DFT results

When monoclinic Y5Mo2O12 (C2/m, #12) is calculated with PBEsol+DMFT at 600 K, paramagnetic, the mass enhancement by DMFT is 1.55, the electronic heat capacity coefficient γ by DMFT, per formula unit is 47.1 mJ/(mol K²), the largest instantaneous local moment along one axis by DMFT is 1.57 μB, the paramagnet's largest lasting local moment along one axis by DMFT is 0.34 μB and the paramagnet's gap by DMFT is 0.0 eV.